DFT results

According to r2SCAN+rVV10, Fm-3m KCl(100)/P-3m1 CaCd2Sb2(10-11) has a work of separation (WoS) of 0.336 J/m^2, a shortest film–substrate distance of 2.88 Å and an interfacial dipole shift of -1.44 eV.
According to r²SCAN, Sr3RuO6 (space group P2_1/c, monoclinic) has a Ru magnetic moment of 1.09 μ_B.
According to r2SCAN+U, SmFe3(BO3)4 (space group R32) has a ΔE_f of -2.50 eV atom⁻¹.
At the HSE level, a neutral W-on-Ta antisite defect (W_{Ta}) (site 1 of 2) in a sheet of Ta2WMo2S10 (30-atom cell) shows an E_vac − E_F of 6.10 eV.
According to MACE-MPA-0 (machine-learned potential), YbPd2Si2 (space group I4/mmm) has a softest optical mode frequency at q = 0 (negative if unstable) of 88.89 cm⁻¹.
According to r2SCAN+U, Pb2VOF6 (space group C2/c) has an O NQCC (absolute value) of 0.856 MHz and a highest nuclear quadrupole resonance frequency of oxygen of 0.251 MHz.
At the r²SCAN level, gallium antimonate (GaSbO4) (space group P2/c, monoclinic) shows a calculated density of 6.694 g/cm^3, an average nearest-neighbor distance of 1.957 Å, a unit-cell parameter a of 4.543 Å, a b-axis length of 5.557 Å, a unit-cell edge length c of 5.022 Å and an interaxial angle β in the conventional cell of 90.67 °. Experiment gives GaSbO4 (rutile, P42/mnm) a density of 6.54 g/cm³.
At the r²SCAN level, TaNiGe (space group Pnma, orthorhombic) shows a bulk elastic modulus of 218 GPa.
According to r²SCAN, Sr3Pd3Si2 (space group Pnma, orthorhombic) has a ΔE_f of -0.75 eV atom⁻¹.
According to r²SCAN, YZn6Ga6 (space group Immm, orthorhombic) has a NN Ga–Ga separation of 2.54 Å, a distance between the nearest zinc and gallium atoms of 2.60 Å, a NN Zn–Zn separation of 2.63 Å and a distance between the nearest yttrium and gallium atoms of 3.07 Å.
According to HSE, KZnP (space group P6_3/mmc, hexagonal) (on the lattice of RbZnP) has a softest optical mode frequency at q = 0 (negative if unstable) of 45.65 cm⁻¹.
According to r²SCAN, FeBON (space group Pmc2_1, orthorhombic) has a largest spin magnetic moment in an atom-centered sphere of 3.18 μ_B.
According to r²SCAN, the (11-20) surface of YPdIn (space group P-62m) (ending in Y over 3 Pd and, on the other side, ending in 2 Y over In) has an average surface energy of 1.35 J/m^2 and a half the trace of the mean surface stress tensor (tensile positive) of 0.5 N/m.
At the r2SCAN+rVV10 level, ZnIn2Cl2F2 (space group C2/m, monoclinic) shows a distance between the nearest zinc and fluorine atoms of 2.04 Å, a distance between the nearest zinc and chlorine atoms of 2.44 Å and a distance between the nearest indium and fluorine atoms of 2.45 Å.
At the r2SCAN+SOC level, an AuAgIn(110) slab (space group I4mm, tetragonal) (7.6 Å film) (remark: doubtful: it includes the strain energy of another functional's geometry) shows a surface energy σ of 0.53 J/m^2.
According to r²SCAN, ScZrGa4 (space group Imm2, orthorhombic) has a bulk elastic modulus of 105 GPa.